[DFT (r2SCAN)] thiospinel FeSc₂S₄, (110) surface plane, top layer a half-occupied layer of ScS₂, then FeScS₂: magnetization integrated within the sphere around each topmost Fe atom = 3.43 μ_B
[DFT (r2SCAN)] GaIrO4 [I41md], (110) surface, ending in 2 O over GaIr: magnetization integrated within the sphere around each topmost Ir atom = 0.60 μ_B
[r2SCAN+U] Cd₂Mn₃O₈ [C2/m, monoclinic], (110) surface plane, top layer O, then O and Cd: magnetization integrated within the sphere around each topmost Mn atom = 2.41 μ_B
[DFT (r2SCAN)] Fe₅Ir [Cmmm, orthorhombic], (110) surface plane, top layer a half-occupied layer of Fe, then Fe, Fe and Ir: magnetization integrated within the sphere around each topmost Fe atom = 3.07 μ_B, magnetization integrated within the sphere around each topmost Ir atom = 0.75 μ_B
[DFT (r2SCAN)] Mn₅Ga₂B₂ [Cmce, orthorhombic], (100) surface plane, top layer Ga, then 2 Mn: magnetization integrated within the sphere around each topmost Mn atom = 3.03 μ_B
[DFT (r2SCAN)] La₃Ti₂O₇ [I4/mmm, tetragonal], (102) surface plane, top layer TiO₂, then La: magnetization integrated within the sphere around each topmost Ti atom = 0.05 μ_B
[DFT (r2SCAN)] DyCoSn [Pnma, orthorhombic], (100) surface plane, top layer Dy, then Co (remark: 4f moments left out): magnetization integrated within the sphere around each topmost Co atom = 1.58 μ_B
[r2SCAN+U] MnSiF₆ [R3̄, rhombohedral], (101̄4) surface plane, top layer F, then F and MnSiF₂: magnetization integrated within the sphere around each topmost Mn atom = 4.11 μ_B
[DFT (r2SCAN)] U2O2Te [I4/mmm], (103) surface, ending in O over U: magnetization integrated within the sphere around each topmost U atom = 2.21 μ_B
[r2SCAN+rVV10] C₉H₁₁Cu₂N₁₅ [P1̄, triclinic], (011) surface plane, top layer N (out of HN), then H, H, HN, H (out of HN) and C₂H: magnetization integrated within the sphere around each topmost Cu atom = 0.58 μ_B
[DFT (r2SCAN)] VGa [P4/mmm, tetragonal], (100) surface plane, top layer a half-occupied layer of V, then Ga: magnetization integrated within the sphere around each topmost V atom = 1.95 μ_B
[r2SCAN+U] BaMoF6 [P-1], (1-10) surface, ending in F over F and F: magnetization integrated within the sphere around each topmost Mo atom = 1.07 μ_B